{"compound": "SrMg2AsP", "space_group": "P-3m1", "system": "m/n superlattice, m = 2, n = 2", "method": "DFT (LDA)", "remark": "doubtful: it includes the strain energy of another functional's geometry", "E_f [eV atom⁻¹]": -1.00}
{"compound": "SrGdBi", "space_group": "I4/mmm", "method": "DFT-PBEsol", "largest site-resolved magnetic moment [μ_B]": 7.36, "saturation magnetisation μ_0M_s [T]": 0.90, "abs(P(E_F)) [%]": 17, "ferromagnetic stabilization energy relative to the lowest competing magnetic order [meV per magnetic atom]": 4}
{"compound": "Ba3Nb2HfO9", "space_group": "P-3m1", "method": "SevenNet-0 (machine-learned potential)", "bulk modulus K [GPa]": 156}
{"compound": "K2Mn3S4", "space_group": "P2/c", "system": "(001) slab, top layer a half layer of K, then Mn, from the bulk band edges", "method": "DFT-r2SCAN", "surface ionization potential [eV]": 5.03}
{"compound": "SrMg2Au2", "space_group": "P4/mmm", "method": "DFT-r2SCAN", "spectral width of the hyperbolic regime [eV]": 0.00, "average interband ε₂ between 800 and 2500 nm": 32}
{"compound": "Ba2TlSbO6", "space_group": "Fm-3m", "system": "-4.5% biaxial strain in the (001) plane, other dimensions held", "method": "DFT-HSE06", "calculated band gap [eV]": 1.90}
{"compound": "RbLiCrO4", "space_group": "P63", "method": "DFT-HSE06", "calculated band gap [eV]": 4.56}
{"compound": "Zr2Rh4Pt2B", "space_group": "I4/mmm", "method": "DFT-r2SCAN", "remark": "metallic, and in good metals electrons carry most of the heat", "K/G": 2.54, "P-wave velocity V_P [km s⁻¹]": 5.39, "shear-wave speed c_s [km s⁻¹]": 2.74, "mean sound speed [km s⁻¹]": 3.07, "Debye temperature T_D [K]": 374, "minimum lattice thermal conductivity κ_min [W m-1 K-1]": 1.0}